First-principles data

C40 titanium disilicide by HLE17 -> density of states within about 0.2 eV of the Fermi level 0.443 states/eV per atom